Simulation summary

| formula | space group | case | method | remark | result |
|---|---|---|---|---|---|
| orthorhombic FeGaO3 | Pna21 | (100) surface, ending in 3 O over Fe2Ga2O3 | r2SCAN+U | - | position of filled surface states above the valence band edge 0.33 eV; isotropic surface stress f (tensile positive) 1.9 N/m |
| Zr5AgIn3 | P6_3/mcm, No. 193 | - | r2SCAN meta-GGA | - | modulus of rigidity 55.2 GPa; modulus of elasticity in tension 141 GPa; Poisson coefficient 0.27; D_calc 7.64 g/cm³; B 103 GPa; universal anisotropy index A^U 0.25 |
| Cs2CaPaS4 | P2/m | - | r2SCAN+rVV10 | - | magnetization M 0.00 μB per atom |
| ordered Mg0.5Zn0.5Se0.75Te0.25 | Cm, No. 8 | - | DFT (PBEsol) | without LO-TO splitting | top zone-centre optical mode 285 cm^-1 |
| KGaPaCl6 | P-31c, No. 163 | - | r2SCAN+rVV10 | - | Pa magnetic moment 0.93 Bohr magnetons |
| C3H5Cl3MnN2 | C2/c, No. 15 | - | r2SCAN+rVV10 | - | H 1s electron count per atom (filled states) 0.6; band center ε_1s − E_VBM of occupied H states -8.43 eV; Cl 3p electron count per atom (filled states) 5.7; band center ε_3p − E_VBM of occupied Cl states -2.80 eV |
| Sn4Si3C | P3m1, No. 156 | +0.75% biaxial strain in the (0001) plane | MACE-MPA-0 (machine-learned potential) | - | lowest ω_opt(Γ) (< 0 if imaginary) 43.57 cm^-1 |
| CaLaAlHfO6 | P21 | - | HSE06 hybrid DFT | - | calculated energy gap 6.61 eV |